Calculated properties

F8Fr3Te (I-42m, No. 121) was studied in HSE06, where its max abs(m) in Te atomic spheres equals 0.18 μ_B.

Within HSE06, F6MnSr (R-3m, No. 166) is found to have a computed lowest direct bandgap of 5.26 eV.

N6Sc5Y (C2/m, No. 12) (evaluated at temperature T = 600 K) was studied in r2SCAN, where its a-axis phonon thermal conductivity κph equals 6.9 W m-1 K-1, its lattice thermal conductivity along the b axis equals 6.8 W m-1 K-1 and its c-axis phonon thermal conductivity kph equals 7.2 W m-1 K-1.

Within r2SCAN, Zr8In (I4/mmm) is found to have a CIE L* of 80, a CIE 1976 a* coordinate of 2, a b* (CIELAB color) of 2 and a C* value in CIELAB color space of 3.

P4/nmm ZrS(001) on Pnma TiSi(210) was studied in r2SCAN+rVV10, where its ideal work of separation (W_sep) equals 1.15 J/m2, its shortest film–substrate distance equals 2.48 angstrom and its contact potential difference (CPD) equals -1.18 eV.

LiSe2Tl (I-42d, No. 122) was studied in r2SCAN, where its ρ equals 5.60 g cm⁻³, its energy relative to competing phases equals -17 meV/atom and its cohesive energy Ec equals 2.92 eV per atom.

Within r2SCAN with HSE06 band edges, VPt2 on InP(001) (remark: this method failed its lab check) is found to have a barrier height ΦBn of 0.44 eV and a barrier height ΦBp of 0.90 eV.

AlCaPt2Zn (I-4m2, No. 119) was studied in r2SCAN, where its bare conduction-electron plasma energy Ep equals 5.95 eV, its lowest-energy plasmon equals 11.82 eV, its localized surface plasmon resonance quality factor −ε1/ε2 at 633 nm equals 0.48, its αs (opaque sample) equals 34 %, its light transmittance τv of a 10 nm layer equals 34 % and its width of the hyperbolic region equals 0.00 eV.

RbNaCa2Nb4O13 (P4/mmm) was studied in r2SCAN, where its E(VB) − E(VB−1) equals 0.00 eV.

AuMnO3 (P2_1/m, No. 11) was studied in r2SCAN+U, where its C11 equals 92.1 GPa, its C12 equals 42.0 GPa, its C13 equals 91.1 GPa, its C22 equals 255 GPa, its C23 equals 55.7 GPa and its C33 equals 144 GPa.

Within r2SCAN, Rh3Sn (I4/mmm) (remark: metallic, and in good metals electrons carry most of the heat) is found to have a κel at room temperature from the Wiedemann–Franz relation of 14 W m-1 K-1, a K/G of 2.58, a P-wave velocity VP of 5.36 km/s, a S-wave velocity VS of 2.71 km/s, an average acoustic velocity of 3.04 km/s, a Debye temperature (ΘD) of 366 K and an amorphous limit of the lattice thermal conductivity of 0.98 W m-1 K-1.

Within r2SCAN+U+rVV10, F8FeSb2 (P-1, No. 2) is found to have an avg. Bader vol. (Fe) of 9.8 Å^3, an avg. Bader vol. (Sb) of 17.4 Å^3 and an avg. Bader vol. (F) of 14.2 Å^3.

Within r2SCAN, GaO3Si (P-31m, No. 162) is found to have an incompressibility of 159 GPa.

Within r2SCAN, CuNi4Sb3Sr2 (P-4m2, No. 115) is found to have a D(E) averaged from about 0.2 eV below to about 0.2 eV above EF of 0.546 states/eV per atom.

Al3BaMg6 (P2_1/c, No. 14) was studied in r2SCAN, where its mean atoms-in-molecules (AIM) charge on Ba equals 1.03 e, its mean atoms-in-molecules (AIM) charge on Mg equals 0.92 e and its mean atoms-in-molecules (AIM) charge on Al equals -2.19 e.

Within PBEsol, substitutional Cl on the S site (ClS) in PSSe2Y4 (P2/m, No. 10) (on 1 of 4 sublattice sites) is found to have a ΔE_sub of 1.61 eV.

Within HSE06, F6RuY (R-3m, No. 166) is found to have a net spin moment of 0.12 μB per atom.

Within r2SCAN shifted to the HSE06 gap, Dy3CuSnSe7 (P63) (remark: 4f levels left out) is found to have a computed optical absorption onset relative to Eg of 0.27 eV, an energy at which direct absorption first reaches 10 per micrometre of 2.72 eV, an absorption coefficient at 589 nm from direct transitions of 0.39 per μm and a theoretical maximum power conversion efficiency of a 0.5 μm thick solar cell from direct absorption of 16.8 %.

Within r2SCAN, Cu2YZn10 (Fmmm, No. 69) is found to have a width of the hyperbolic region of 0.00 eV and a ⟨ε2^inter⟩ (800–2500 nm) of 49.

Within r2SCAN, Ca4Cu2Zn3 (C2/m, No. 12) is found to have a C46 of -8.7 GPa.

BNi (Cmcm, No. 63) (shear strain of +1.5% between the [010] and [100] directions) was studied in HSE06, where its frequency of the lowest Γ-point optical mode (negative values denote imaginary frequencies) equals 201.1 cm⁻¹.

Within r2SCAN+rVV10, Rb2Pu2ZrSe6 (C2/m) is found to have a Pu local moment of 4.80 μ_B and a Zr local moment of 0.05 μ_B.

CoFe2 (P-3m1, No. 164) was studied in r2SCAN, where its real part of the relative permittivity at 633 nm equals -0.59 and its imaginary relative permittivity (2nk) at 633 nm equals 21.

melt-quenched amorphous HfO2–ZrO2–La2O3–Al2O3 (45.5 mol% HfO2, 34.7 mol% ZrO2, 12.6 mol% La2O3, 7.2 mol% Al2O3) was studied in r2SCAN+rVV10 (remark: a learned potential made the glass), where its mass density equals 6.90 g cm⁻³.

Within r2SCAN+rVV10, monoclinic Sr2B2O5 (101) covered by t-ZrO2 (100) is found to have an ideal work of separation (W_sep) of 1.55 J/m2, a shortest film–substrate distance of 2.22 angstrom and an interface dipole Δ of 3.32 eV.

Ni3VO5 (P-1) was studied in r2SCAN+U, where its maximum local magnetic moment equals 1.69 μ_B, its magnetic polarization J equals 0.06 T and its FM stabilisation energy against the most favourable competing order equals -55 meV per magnetic atom.

The (001) surface of KSr2Ir6Ge2Si2As2 (I4/mmm) was studied in r2SCAN, where its workfunction equals 1.35 eV.

delafossite AgAlO2 (R-3m) was studied in r2SCAN, where its incompressibility equals 175 GPa.

Within HSE06, as a correction to r2SCAN+rVV10, the (110) surface of BaMnF5 (P212121) (remark: about 1.3 eV less on a face of like energy) is found to have a surface ionisation energy calculated with HSE06 of 7.93 eV and a surface hybrid-functional (HSE06) electron affinity at the most stable facet of 4.18 eV.

Ag2InTi (Fm-3m, No. 225) was studied in LDA+SOC (remark: doubtful: it includes the strain energy of another functional's geometry), where its enthalpy of formation equals -0.05 eV per atom.

Within r2SCAN+U+rVV10, F5OTl2W (I4mm, No. 107) is found to have an effective valence band density of states (300 K) of 9.9e+20 cm⁻³, a valence-band separation Ev1 − Ev2 within the VBM spin channel of 1.74 eV and an energy offset to the valence-band maximum of the other spin channel of 1.74 eV.

Within r2SCAN+U, Cs2FeF5 (P4/mmm) is found to have a mean atoms-in-molecules (AIM) charge on Cs of 0.93 e, a mean atoms-in-molecules (AIM) charge on Fe of 2.12 e and a mean atoms-in-molecules (AIM) charge on F of -0.80 e.